Calculated properties

r2SCAN run on DyRuB₂ [#62] finished: C44 = 137 GPa, C55 = 123 GPa, C66 = 96.5 GPa
a learned potential run on amorphous Si₁₇Te₁₄.₉Se₆₈.₁ (at.%) finished: density (d) = 3.910 g/cm3, atomic number density ρ_0 = 30.345 atoms/nm³, average CN = 2.356
HSE12s run on LaNiRuGe2 [I-4m2] finished: atomic volume = 17.9 Å³ per atom
r2SCAN+rVV10 with HSE06 band edges run on Si₂N₂O (100) grown on Bi₂O₃ (010), fit 2 finished: valence-band edge of Si₂N₂O above that of Bi₂O₃ = -1.21 eV, conduction-band edge of Si₂N₂O above that of Bi₂O₃ = 2.38 eV